CoNiIn6 (Pmn21)
functional: GGA-PBEsol
unit cell volume: 325.2 Å³
number of formula units Z: 2
volume per atom: 20.32 Å³

luzonite AlGa3As4 (P-43m)
functional: PET-MAD-S 1.6 (machine-learned potential)
unit cell volume (8 atoms): 182.7 Å³
volume per atom: 22.84 Å³